r2SCAN+rVV10 with HSE06 band edges predicts that tetragonal cadmium silicon arsenide (101) with a cubic cadmium sulfide (110) overlayer has a valence band offset of CdS with respect to CdSiAs2 of -1.16 eV and a conduction band offset of CdS with respect to CdSiAs2 of -0.501 eV.
DFT (PBEsol) predicts that BaHfSb2O8 [C2/m] (+1.5% biaxial strain in the (001) plane) (remark: doubtful) has a harmonic mean of the directional hole effective masses of 3.517 m_0.
HSE06 hybrid DFT gives Ca2Ac3NpN6 [P-1] a computed band gap E_g of 1.1 eV.
r2SCAN+U with the gap of HSE06, with independent particles gives Sr2CuTeO6 [I4/m] an imaginary refractive index k of the film at 365 nm of 0.00 and a film refractive index at 365 nm of 2.17.
r2SCAN meta-GGA gives tetragonal In8Cu4La [I4/mmm, No. 139] a Cu quadrupolar coupling constant C_Q (absolute value) of 7.92 MHz and a highest NQR transition frequency for Cu of 4.17 MHz.
TASK predicts that D019 Fe3Ga [P63/mmc] has a DOS within ~0.2 eV of E_F of 0.626 states/eV per atom, a spin polarization ratio near the Fermi energy of -44.38 % and a largest single-site spin moment (m_max) of 2.606 Bohr magnetons. Experimentally, Fe3Ga (Fm-3m) has an ordered moment of 2.18 μB (for Fe, 298 K, site D).
r2SCAN meta-GGA gives monoclinic Pt2ZnRb2O6 [C2/m, No. 12] an average volume per atom of 15 Å3/atom.
r2SCAN, with HSE06's ε∞ gives tetragonal V2Ni2PbO8 [I4_1cd, No. 110] a static relative permittivity of 14.